Simulation summary

LiNa<sub>2</sub>IBr<sub>6</sub> (space group #1) by r²SCAN+rVV10 -> mean electron effective mass 3.20 m_e
Al<sub>4</sub>Pt<sub>5</sub>Rh (space group #123) by MACE-MPA-0 (machine-learned potential) -> elastic constant C44 71.06 GPa, Poisson's ratio (Hill average) 0.365, longitudinal speed of sound in a polycrystal 4.698 km/s, transverse speed of sound in a polycrystal 2.168 km/s, elastic Debye temperature 297.8 K
SnHf<sub>4</sub>S<sub>10</sub> (space group #12), nanosheet, 2 layers thick by r²SCAN+D3(BJ) -> cleavage energy 0.33 J/m2
LaCa<sub>2</sub>Se<sub>3</sub> (space group #71) by PET-OMAD-S (machine-learned potential) (remark: without LO-TO splitting) -> highest zone-center phonon frequency 188 cm-1
Nd4S3Br6 (space group C2/c) by r²SCAN+rVV10 -> mean on site force constant (Nd) 124 N/m, mean on site force constant (S) 116 N/m, mean on site force constant (Br) 59 N/m
Sr<sub>2</sub>BaSi<sub>3</sub>O<sub>9</sub> (space group #160) by r²SCAN -> energy of mixing from BaSiO3 and SrSiO3 in the R-3m structure 12.88 meV/atom
Ag2CdZn3Ga2S8 (space group P1), Cd vacancy by HSE (remark: further charges may be stable) -> transition level above valence band (+2/0) 0.45 eV, transition level below conduction band (+2/0) 2.21 eV, transition level above valence band (0/-2) 0.83 eV, transition level below conduction band (0/-2) 1.84 eV
CdCa<sub>7</sub>O<sub>8</sub> (space group #123) by r²SCAN -> hole self-trapping energy 0.12 eV, depth of the self-trapped hole's level 0.82 eV
Ba2AmTiO6 (space group Fm-3m) by r²SCAN -> volume 14.7 Å³/atom
Pd(111) on CaF2(111) (fluorite structure) by r²SCAN+rVV10 (remark: this method failed a lab check: a work of adhesion's change between two substrates) -> work of separation 0.56 J/m², work of adhesion (at most twice the metal's surface energy) 0.56 J/m², contact angle 135 degrees
CuMgRhO4 (space group Imma) by r²SCAN+U -> nearest neighbours (Cu–O) 1.96 Å, nearest neighbours (Mg–O) 1.97 Å, nearest neighbours (Rh–O) 1.99 Å
PtTiZr (space group #74) by r²SCAN -> shear modulus 81.9 GPa, Young's modulus 212 GPa, Poisson ratio 0.29, density 10.4 g/cm³, hydrostatic bulk modulus 169 GPa, universal anisotropy index 0.50
ZnCd<sub>2</sub>Hg<sub>2</sub>Te<sub>5</sub> (space group #5), temperature: 900, bands: hse06, carriers: holes, doping: 19 by AMSET without the carriers' screening of phonons (r²SCAN's bands fitted to HSE06's, with spin-orbit coupling) -> mobility of holes at 900 K by AMSET 19 cm²/(V s), mobility of holes at 900 K by AMSET along the second-best axis 18 cm²/(V s), share of polar phonons in the pure crystal's scattering of holes at 900 K 93 %, rate at which polar phonons scatter holes in the pure crystal at 900 K 160.4 per ps, mobility with 10¹⁹ holes per cm³ at 900 K by AMSET 18 cm²/(V s), conductivity with 10¹⁹ holes per cm³ at 900 K by AMSET 28 S/cm
PrCeO<sub>2</sub>Te (space group #107) by r²SCAN -> hole mass (in the ab plane) 33 m_e, hole mass (along c) 18 m_e
Zn<sub>2</sub>NiCo (space group #123) by TM -> volume 11.6 Å³/atom
Pt<sub>5</sub>Pd<sub>2</sub>Ni<sub>2</sub> (space group #12) by r²SCAN -> mean Bader basin volume (Ni) 10.2 Å³, mean Bader basin volume (Pd) 14.2 Å³, mean Bader basin volume (Pt) 16.1 Å³
CuLu<sub>2</sub>RbSe<sub>3</sub>S (space group #63) by HSE -> calculated band gap 2.00 eV
Sr6AgZn (space group I4/mmm) by r²SCAN -> nearest neighbours (Sr–Ag) 3.40 Å, nearest neighbours (Sr–Zn) 3.40 Å, nearest neighbours (Sr–Sr) 3.73 Å
iodide sodalite (Al<sub>3</sub>Na<sub>4</sub>Si<sub>3</sub>O<sub>12</sub>I) by r²SCAN -> electrons per atom (filled shells, I 5p) 5.7, band centre from the valence band top (filled shells, I 5p) -0.03 eV
orthorhombic ScAlN<sub>2</sub>(010) [wurtzite (10-10)]/cubic InP(110) by r²SCAN+rVV10 with HSE06 band edges -> valence offset (film less substrate) -1.69 eV, conduction offset (film less substrate) 1.13 eV
CsPuSeS (space group R3m) by r²SCAN+rVV10 -> calculated least direct gap 0.79 eV, calculated band gap with spin-orbit coupling 0.42 eV
VLaSe<sub>4</sub> (space group #88) by HSE -> volume 27.0 Å³/atom
CuYSe<sub>2</sub> (space group #156) by r²SCAN-L (remark: doubtful: it includes the strain energy of another functional's geometry) -> formation energy -1.34 eV/atom
ZnP (space group #61) by r²SCAN shifted to the HSE06 gap -> refractive index at long wavelengths 3.51, electronic permittivity 12.3, refractive index at 589 nm 4.18, birefringence at long wavelengths 0.297, birefringence at 589 nm 0.443, onset of direct absorption at 1 per μm 1.84 eV
VInO<sub>4</sub> (space group #63), interstitial vanadium by r²SCAN with HSE06 band edges -> unpaired electrons (charge +5) 0.00, unpaired electrons (charge +4) 1, unpaired electrons (charge +2) 1, unpaired electrons (charge +1) 4
HgBeSe2 (space group I-42d) by r²SCAN -> bulk over shear modulus 2.16, longitudinal sound speed 3.88 km/s, transverse sound speed 2.08 km/s, mean sound speed 2.32 km/s, Debye temperature 245 K, minimum lattice thermal conductivity 0.56 W/(m K)
Ag2BaSnSe4(010)/cubic CdS(111)A stack by r²SCAN+rVV10 with HSE06 band edges -> valence offset (film less substrate) 1.64 eV, conduction offset (film less substrate) 0.41 eV
CuSrSbSe<sub>3</sub> (space group #11) by r²SCAN and r²SCAN+rVV10 -> electronic permittivity 9.84, ionic permittivity 38.6, refractive index 3.14, birefringence 0.561, reflectance below the gap 0.267, electronic polarisability 27.0 Å³ per formula unit
Sr<sub>2</sub>TeBr<sub>2</sub> (space group #166), nanosheet, 2 layers thick by HSE06+D3 (remark: doubtful: the cell may not be fully relaxed) -> cleavage energy 0.13 J/m2
Na<sub>5</sub>Cl<sub>4</sub>Br (space group #12) by r²SCAN -> mean electron effective mass 0.39 m_e
olivine-type SnMg<sub>2</sub>S<sub>4</sub>, nitrogen on the sulfur site (N<sub>S</sub>), Wyckoff position 4c at (0.41, 0.25, 0.3) by r²SCAN with HSE06 band edges -> transition level above valence band (+3/0) 0.60 eV, transition level below conduction band (+3/0) 2.64 eV, transition level above valence band (0/-1) 0.85 eV, transition level below conduction band (0/-1) 2.39 eV
ZrPtZn (space group Cmcm) by HSE03 -> volume 17.5 Å³/atom